La₂MgIn₂ [C2/m]
functional: DFT (r2SCAN)
elastic tensor component C11: 65.5 GPa
elastic tensor component C12: 40.7 GPa
elastic tensor component C13: 28.3 GPa
elastic tensor component C22: 87.7 GPa
elastic tensor component C23: 29.4 GPa
elastic tensor component C33: 89.4 GPa

P3121 IrGe4(10-10) on P63/mmc NiSb(10-11)
functional: r2SCAN+rVV10
work of separation: 2.35 J/m^2
closest atomic contact across the interface: 2.24 Å
ΔΦ (IrGe₄ relative to NiSb): 0.207 eV

SCBO (SrCu₂(BO₃)₂) [I4/mcm]
functional: hybrid DFT (HSE06)
calculated direct gap E_g^dir: 3.99 eV

Ba₄As₂S [I4̄2d], at 300 K
functional: r2SCAN+rVV10
50% quantile of the κ_L-weighted phonon frequency distribution for a 100 nm grain size: 37 cm-1
90% quantile of the κ_L-weighted phonon frequency distribution for a 100 nm grain size: 95 cm-1

Si₂BAs [I4̄2d], (101)-oriented surface, top layer Si, then As and, on the other side, top layer As, then Si
functional: DFT (r2SCAN)
mean specific surface energy: 1.50 J/m^2
isotropic part of the mean tensile surface stress: 2.7 N/m

LaCoTeO₆ [P312]
functional: r2SCAN+U
rms thermal displacement of La atoms parallel to c at 298 K: 0.063 Å
square root of the mean-square displacement (MSD) of La along an axis normal to c at 298 K: 0.082 Å
rms thermal displacement of Co atoms parallel to c at 298 K: 0.068 Å
square root of the mean-square displacement (MSD) of Co along an axis normal to c at 298 K: 0.057 Å
rms thermal displacement of Te atoms parallel to c at 298 K: 0.064 Å
square root of the mean-square displacement (MSD) of Te along an axis normal to c at 298 K: 0.056 Å

ikunolite (Bi₄S₃) [R3̄m], neutral S vacancy (6-fold site), 28-atom cell, Bi-rich
functional: r2SCAN+D3(BJ)-ATM
remark: doubtful: it includes the strain energy of another functional's geometry
defect formation energy: 1.7 eV

Ti₂WNi [Fm3̄m]
functional: DFT-LDA
average volume per atom: 14 A^3/atom

HfZr₁₂Al₃ [P4/mmm]
functional: DFT (r2SCAN)
theoretical density: 6.52 g cm⁻³
energy relative to the most stable decomposition products: 34 meV atom⁻¹
E_coh per atom: 5.54 eV per atom
electronic density of states at the Fermi level N(E_F): 0.96 per eV per atom

Hf₂CoAs₂ [P6₃/mmc]
functional: DFT (r2SCAN)
L*: 78
CIELAB a* (+ red, − green): 3
b* value: 3
C* (CIELAB color): 4

ZrPtSe₂Te₂ [P3m1]
functional: DFT (r2SCAN)
remark: doubtful: it includes the strain energy of another functional's geometry
formation energy from the elements: -0.9 eV per atom

WPtRu [P4/nmm]
functional: PET-OMat-S (machine-learned potential)
bulk modulus B_0: 256 GPa

CsAuPuSe₃ [Cmcm]
functional: r2SCAN+rVV10
electron density-of-states effective mass: 7.6 m_0
N_c at 300 K: 5.2e+20 per cm³
energy difference from the first conduction band to the next with the same spin: 0.00 eV
hole effective mass: 1.9 m_0
m*_DOS,h: 3.0 m_0
valence band effective density of states N_v at 300 K: 1.3e+20 per cm³

La2Ni3MnSi4 [P-4m2], on the lattice of La2Ni3MnGe4
functional: AM05
net magnetization: 0.3 Bohr magnetons per atom

Zr₂CrIr₂CuAl₂ [P4̄m2]
functional: r2SCAN + SOC
orbital moment μ_L of Cu for spins parallel to the c axis: 0.004 μ_B
copper orbital moment m_orb for S ∥ a: 0.005 μ_B

CsKVCl₆ [Cm]
functional: r2SCAN+U+rVV10
m_e*: 3.60 m_0